Calculated properties

Crystal  Symmetry  Theory  Optical dielectric constant (real part, 633 nm)  Absorptive part ε_2 of the complex permittivity for 633 nm light
YSc₅Rh₆  No. 65  r2SCAN  -5.9  11
LiAu₆In  No. 187  r2SCAN  -17  8.1
Sr₂CaRh₄As₃  No. 115  r2SCAN  4.0  15
BaLa₃Se₄  No. 65  r2SCAN+rVV10  0.30  3.2
Ag₅Au  No. 189  r2SCAN  -17  3.3
HfAuZn₁₁  No. 12  r2SCAN  -1.9  28
Cu3Au-type VPt₃  -  r2SCAN  6.6  35
Zr2TiCu  P4/mmm  r2SCAN  -13  22
Ba₃Sn₁₁  No. 71  r2SCAN  -8.4  26
Y₃MgRu₂  No. 123  r2SCAN  -1.6  15
Zr3InS  Cmcm  r2SCAN  1.3  19
YAl2Si2  P-3m1  r2SCAN  7.2  15
RbCoOsP2  I-4m2  r2SCAN  9.7  14
Ti3W2MoB4  Amm2  r2SCAN  7.8  26
HfCu6Si2  P4/mmm  r2SCAN  -5.3  11
MgTa₂Ru₃  No. 123  r2SCAN  16  26
Sr2Zn2Sn  C2/m  r2SCAN  2.4  17
Sc5Ru4Cu  P4/mmm  r2SCAN  4.8  11
NaWO₃  No. 221  r2SCAN+U  -4.1  1.6
Sr3Ni4In2  C2/m  r2SCAN  -3.9  13
Y₄SiSe₃  No. 221  r2SCAN  1.7  6.0
YMg₉Zn₂  No. 141  r2SCAN  -19  22
TiVMn₂  No. 123  r2SCAN  3.8  17
CaIrInGa  Cmc21  r2SCAN  -5.9  11
BaIn₆Ge₂  No. 123  r2SCAN  -21  26
CaPt₄Sn  No. 216  r2SCAN  4.9  32
MgNi₂P  No. 63  r2SCAN  0.57  17
NbNi2TeSe2  P21/m  r2SCAN+rVV10  8.6  14
rutile-type RhO₂  -  r2SCAN  5.5  3.4
Nb₅GaGe₂  No. 140  r2SCAN  4.8  21
ordered Ba₀.₅Sr₀.₅Zn₂  No. 44  r2SCAN  -3.2  21
ZrNbGe₂Sb₂  No. 99  r2SCAN  21  20